{"compound": "LaO9Sb3", "space_group": "Cmcm, no. 63", "system": "N-on-O substitution (N_O), 8f site at (0, 0.16, 0.62)", "method": "r²SCAN with HSE06 band edges", "photoluminescence linewidth at 300 K for recombination of a valence-band hole with the defect in charge state -1 [eV]": 0.64}
{"compound": "Ba7Pt3", "space_group": "P6_3mc, no. 186", "method": "DFT-r2SCAN", "net spin magnetisation including spin-orbit coupling [μB per formula unit]": 0.34}
{"compound": "CuGaSn", "space_group": "F-43m", "method": "DFT-r2SCAN", "modulus of rigidity [GPa]": 25.2, "Young's modulus [GPa]": 68.5, "Poisson's coefficient ν": 0.36, "crystallographic density Dx [g/cm³]": 7.39, "bulk modulus [GPa]": 80.7, "elastic anisotropy (universal index)": 0.00}
{"compound": "Ca2Pd7Al12", "space_group": "P-6", "method": "DFT-r2SCAN", "N(EF) [per eV per atom]": 0.34}
{"compound": "Li3PaS6Sc2", "space_group": "C2/m, no. 12", "method": "DFT-HSE06", "calculated E_gap [eV]": 0.00}
{"compound": "CuFePt2", "space_group": "Pmmm, no. 47", "method": "DFT-r2SCAN", "CIELAB lightness": 83, "color coordinate a*": -1, "b* coordinate in CIELAB colour space": -1, "C*ab": 2}
{"compound": "Zr2IrNiGe4", "space_group": "Pm", "method": "MS2", "DOS within ~0.2 eV of EF [states/eV per atom]": 0.341}
{"compound": "AcIN2Np", "space_group": "P2_1/m, no. 11", "method": "r²SCAN+rVV10", "5f-projected electron count per Np site in the occupied bands": 3.9, "DOS-weighted average of E − E_VBM over occupied Np 5f states [eV]": -1.08, "2p-projected electron count per N site in the occupied bands": 3.7, "DOS-weighted average of E − E_VBM over occupied N 2p states [eV]": -2.90, "5p-projected electron count per I site in the occupied bands": 5.2, "DOS-weighted average of E − E_VBM over occupied I 5p states [eV]": -4.39}
{"compound": "AsBi3O7", "space_group": "P-1, no. 2", "method": "DFT-r2SCAN", "formation enthalpy [eV per atom]": -1.31}
{"compound": "wurtzite-derived Mg2N3P", "system": "S-on-N substitution (S_N), 8b site (0.14, 0.2, 0.55)", "method": "r²SCAN with HSE06 band edges", "ZPL position for hole capture by a center of charge -1 [eV]": 2.97, "relaxation energy E_rel (hole capture, initial charge -1) [eV]": 1.31, "avg. phonon energy (h⁺ capture at q = -1) [meV]": 73, "lower-bound Huang-Rhys factor for capture of a hole by the defect with charge -1": 17.9, "classical barrier height Eb for nonradiative h⁺ capture at q = -1 [eV]": 0.53, "emission peak energy for radiative hole capture in charge state -1 [eV]": 1.66}
{"compound": "AsPRu2Y", "space_group": "I4mm, no. 107", "method": "PET-OMat-S (machine-learned potential)", "remark": "without LO-TO splitting", "highest-frequency Γ mode without LO–TO splitting [cm⁻¹]": 372}
{"compound": "Ag3PtSn4Sr2", "space_group": "P-4m2, no. 115", "method": "DFT-r2SCAN", "average volume of strontium atoms by Bader partitioning [Å3]": 20.6, "average volume of platinum atoms by Bader partitioning [Å3]": 27.9, "average volume of silver atoms by Bader partitioning [Å3]": 24.4, "average volume of tin atoms by Bader partitioning [Å3]": 26.9}
{"compound": "Al3CHf3", "space_group": "Fd-3m, no. 227", "method": "DFT-r2SCAN", "R at λ = 450 nm [%]": 50, "R at λ = 550 nm [%]": 48, "R at λ = 633 nm [%]": 45, "R at λ = 650 nm [%]": 45}
{"compound": "AlAs4Ga4P", "space_group": "R3m, no. 160", "method": "DFT-r2SCAN", "lowest zone-center optical phonon frequency (negative if imaginary) [cm⁻¹]": 48.58}
{"compound": "zinc telluride (110)/bismuth indate (010) interface", "method": "r²SCAN+rVV10 with HSE06 band edges", "barrier height for holes going from ZnTe to BiInO3 [eV]": 1.64}
{"compound": "Bi3LaS6", "space_group": "P2_1/m, no. 11", "method": "r²SCAN+rVV10", "energy above the hull (EAH) [meV atom⁻¹]": 3, "cohesive energy per atom [eV per atom]": 4.01, "crystallographic density Dx [g/cm³]": 6.13, "formation energy with SOC [eV per atom]": -0.880}
{"compound": "Ta4MoSe10", "space_group": "Cm", "method": "r²SCAN+rVV10", "logarithmic derivative of the magnetic moment with respect to volume": 0.47, "bulk modulus [GPa]": 37.5}
{"compound": "GeTe2", "space_group": "Fdd2, no. 43", "system": "-1.5% (001) biaxial strain", "method": "DD-r²SCANH", "calculated minimum direct band gap [eV]": 1.438}
{"compound": "Mg3Pt7", "space_group": "C2/m, no. 12", "method": "DFT-r2SCAN", "formation enthalpy [eV per atom]": -0.67}
{"compound": "C24H22Cl2N4O6", "space_group": "P-1, no. 2", "method": "r²SCAN+rVV10", "elastic constant C45 [GPa]": -5.7, "elastic constant C46 [GPa]": -2.5, "elastic constant C56 [GPa]": 3.4}
{"compound": "KS2Sm", "space_group": "R-3m, no. 166", "system": "absolute temperature 300 K", "method": "r²SCAN+rVV10", "third- to second-order force ratio F3/F2 in percent at classical thermal displacements": 20, "four-phonon share of heat-carrying phonon scattering in per cent": 7, "coherence contribution to lattice thermal conductivity in percent": 2}
{"compound": "BrCaCrO2", "space_group": "C2/m, no. 12", "method": "r²SCAN+U shifted to the HSE06 gap", "refractive index (589 nm, 4° from c)": 1.94, "RI at 589 nm (along b)": 1.99, "refractive index (589 nm, nearly ⊥ bc plane)": 1.99}
{"compound": "Cd2In3MnS8", "space_group": "R-3m, no. 166", "method": "DFT (LDA)", "magnetic moment per atom [μ_B/atom]": 0.16}
{"compound": "AgAuSr", "space_group": "P-6m2, no. 187", "method": "DFT (LDA)", "DOS within ~0.2 eV of EF [states/eV per atom]": 0.325, "mean Fermi velocity ⟨vF⟩ [10⁵ m/s]": 7.376}